At the DFT-r2SCAN level, defect chalcopyrite HgGa2S4 (space group I-4) (at 300 K) shows an a-axis lattice thermal conductivity of a single 100 nm grain of 1.3 W/m-K, a lattice thermal conductivity along the b axis within a single 100 nm grain of 1.3 W/m-K and a phonon thermal conductivity in the c direction inside one 100 nm grain of 1.3 W/m-K.
At the DFT-r2SCAN level, TiFe$_4$Si$_3$ (space group P4/mmm) (at 300 K) shows an a-axis lattice thermal conductivity of a single 100 nm grain of 30 W/m-K, a lattice thermal conductivity along the b axis within a single 100 nm grain of 30 W/m-K and a phonon thermal conductivity in the c direction inside one 100 nm grain of 28 W/m-K.
At the DFT-r2SCAN level, BaAl$_4$S$_7$ (space group Pmn2$_1$) (at 600 K) shows an a-axis lattice thermal conductivity of a single 100 nm grain of 0.56 W/m-K, a lattice thermal conductivity along the b axis within a single 100 nm grain of 0.72 W/m-K and a phonon thermal conductivity in the c direction inside one 100 nm grain of 0.90 W/m-K.
According to DFT-r2SCAN, zinc fluorotitanate (space group R$\bar{3}$) (at 300 K) has an a-axis lattice thermal conductivity of a single 100 nm grain of 2.8 W/m-K, a lattice thermal conductivity along the b axis within a single 100 nm grain of 2.8 W/m-K and a phonon thermal conductivity in the c direction inside one 100 nm grain of 3.6 W/m-K.